According to r²SCAN+rVV10, Ba2Bi2S5 (C2/m) (at 300 K) has a lattice thermal conductivity (a) of 1.1 W/(m K), a lattice thermal conductivity (b) of 1.4 W/(m K) and a lattice thermal conductivity (c) of 1.1 W/(m K).
At the r²SCAN level, Tm₂Cu(SO₄)₂(TeO₃)₂ (P1̄) (at 600 kelvin) shows a lattice thermal conductivity (a) of 1.5 W/(m K), a lattice thermal conductivity (b) of 1.0 W/(m K) and a lattice thermal conductivity (c) of 1.1 W/(m K).